DFT results

Compound  Symmetry  Method  Result
orthorhombic Al<sub>2</sub>BaTe<sub>4</sub>  Cccm  r²SCAN+rVV10  average Bader volume of Ba 29.4 Å³; average Bader volume of Al 8.1 Å³; average Bader volume of Te 49.0 Å³
hexagonal SnNi<sub>6</sub>Co  P-6m2  r²SCAN  average Bader volume of Co 11.1 Å³; average Bader volume of Ni 11.3 Å³; average Bader volume of Sn 14.2 Å³
monoclinic SnMnCu<sub>2</sub>Te<sub>2</sub>S<sub>2</sub>  C2  r²SCAN  average Bader volume of Cu 15.5 Å³; average Bader volume of Mn 15.7 Å³; average Bader volume of Sn 22.6 Å³; average Bader volume of Te 37.0 Å³; average Bader volume of S 26.3 Å³
tetragonal Al<sub>2</sub>AuNiLa  P4/nmm  r²SCAN  average Bader volume of La 21.7 Å³; average Bader volume of Ni 21.5 Å³; average Bader volume of Au 34.2 Å³; average Bader volume of Al 9.5 Å³
NbRuPt2  P4/mmm  r²SCAN  average Bader volume of Nb 11.7 Å³; average Bader volume of Ru 14.8 Å³; average Bader volume of Pt 17.0 Å³
orthorhombic Au<sub>4</sub>Ba<sub>2</sub>Ge<sub>5</sub>  Fmmm  r²SCAN  average Bader volume of Ba 26.5 Å³; average Bader volume of Au 24.5 Å³; average Bader volume of Ge 20.9 Å³
tetragonal ZrCuF<sub>6</sub>  I4/mmm  r²SCAN+U  average Bader volume of Cu 8.7 Å³; average Bader volume of Zr 9.9 Å³; average Bader volume of F 16.2 Å³
rhombohedral Fe<sub>8</sub>TaTi<sub>3</sub>  R3m  r²SCAN  average Bader volume of Ti 10.7 Å³; average Bader volume of Ta 16.2 Å³; average Bader volume of Fe 13.9 Å³
Ti6PdGaN2  Fm-3m  r²SCAN  average Bader volume of Ti 10.6 Å³; average Bader volume of Pd 26.2 Å³; average Bader volume of Ga 24.4 Å³; average Bader volume of N 11.3 Å³
Cs2AgMg2F7  I4/mmm  r²SCAN  average Bader volume of Cs 31.5 Å³; average Bader volume of Ag 19.0 Å³; average Bader volume of Mg 4.5 Å³; average Bader volume of F 13.8 Å³
monoclinic CoLaCa  C2/m  r²SCAN+rVV10  average Bader volume of Ca 21.7 Å³; average Bader volume of La 40.3 Å³; average Bader volume of Co 25.0 Å³
monoclinic Al<sub>2</sub>CuZr<sub>2</sub>  C2/m  r²SCAN  average Bader volume of Zr 16.9 Å³; average Bader volume of Cu 22.6 Å³; average Bader volume of Al 16.9 Å³
Ta2TeSe2  P21/m  r²SCAN  average Bader volume of Ta 15.1 Å³; average Bader volume of Te 29.5 Å³; average Bader volume of Se 25.0 Å³
orthorhombic ordered Ba<sub>0.5</sub>Sr<sub>0.5</sub>Ga<sub>0.5</sub>Al<sub>0.5</sub>  Amm2  r²SCAN  average Bader volume of Ba 34.0 Å³; average Bader volume of Sr 25.3 Å³; average Bader volume of Ga 43.2 Å³; average Bader volume of Al 37.3 Å³
tetragonal Sc<sub>3</sub>S<sub>4</sub>  I4/mmm  r²SCAN  average Bader volume of Sc 10.2 Å³; average Bader volume of S 26.8 Å³
cubic Os<sub>4</sub>Lu<sub>3</sub>Si<sub>13</sub>  Pm-3n  r²SCAN  average Bader volume of Lu 14.2 Å³; average Bader volume of Os 22.3 Å³; average Bader volume of Si 15.3 Å³
monoclinic TlHSO<sub>4</sub>  P2<sub>1</sub>/c  r²SCAN+rVV10  average Bader volume of Tl 28.7 Å³; average Bader volume of H 1.3 Å³; average Bader volume of S 3.6 Å³; average Bader volume of O 15.9 Å³
orthorhombic Ga<sub>2</sub>Rh  Cmcm  r²SCAN  average Bader volume of Rh 18.1 Å³; average Bader volume of Ga 13.7 Å³
tetragonal GaAg<sub>3</sub>Sr  I4mm  r²SCAN  average Bader volume of Sr 20.2 Å³; average Bader volume of Ag 24.2 Å³; average Bader volume of Ga 20.2 Å³
tetragonal IrCoYGe<sub>2</sub>  I-4m2  r²SCAN  average Bader volume of Y 15.1 Å³; average Bader volume of Co 13.3 Å³; average Bader volume of Ir 21.5 Å³; average Bader volume of Ge 16.8 Å³
monoclinic Ag<sub>3</sub>K<sub>4</sub>O<sub>6</sub>  C2/m  r²SCAN  average Bader volume of K 20.5 Å³; average Bader volume of Ag 19.6 Å³; average Bader volume of O 16.7 Å³
WNi2Rh6  C2/m  r²SCAN  average Bader volume of W 12.9 Å³; average Bader volume of Ni 10.6 Å³; average Bader volume of Rh 14.2 Å³
Mg2Mn3O8  R3m  r²SCAN+U  average Bader volume of Mg 4.9 Å³; average Bader volume of Mn 6.8 Å³; average Bader volume of O 13.7 Å³
tetragonal Pt<sub>2</sub>GdCa  P4/mmm  r²SCAN  average Bader volume of Ca 13.1 Å³; average Bader volume of Gd 15.9 Å³; average Bader volume of Pt 28.4 Å³
tetragonal Sn<sub>6</sub>Co<sub>4</sub>Hf  I-42m  r²SCAN  average Bader volume of Hf 16.7 Å³; average Bader volume of Co 14.2 Å³; average Bader volume of Sn 21.3 Å³
Cu2PtO5  C2/c  r²SCAN+U  average Bader volume of Cu 8.4 Å³; average Bader volume of Pt 11.8 Å³; average Bader volume of O 11.0 Å³
Ca5Au12Al2  C2/m  r²SCAN  average Bader volume of Ca 13.5 Å³; average Bader volume of Au 26.1 Å³; average Bader volume of Al 7.7 Å³
triclinic SnCu<sub>2</sub>BaSe<sub>3</sub>S  P1  r²SCAN+rVV10  average Bader volume of Ba 27.2 Å³; average Bader volume of Cu 17.3 Å³; average Bader volume of Sn 19.4 Å³; average Bader volume of Se 32.4 Å³; average Bader volume of S 27.0 Å³
monoclinic Ga<sub>3</sub>Mg<sub>3</sub>Sc<sub>2</sub>  Pm  r²SCAN  average Bader volume of Sc 13.3 Å³; average Bader volume of Mg 8.3 Å³; average Bader volume of Ga 33.4 Å³
rhombohedral CdAg<sub>3</sub>Na<sub>2</sub>  R-3m  r²SCAN  average Bader volume of Na 10.3 Å³; average Bader volume of Ag 27.2 Å³; average Bader volume of Cd 26.6 Å³
orthorhombic Zn<sub>4</sub>PtPd<sub>3</sub>  Pmmm  r²SCAN  average Bader volume of Pd 16.6 Å³; average Bader volume of Pt 18.8 Å³; average Bader volume of Zn 10.8 Å³
cubic GaCuPtPd  F-43m  r²SCAN  average Bader volume of Pd 15.4 Å³; average Bader volume of Pt 18.5 Å³; average Bader volume of Cu 10.4 Å³; average Bader volume of Ga 10.8 Å³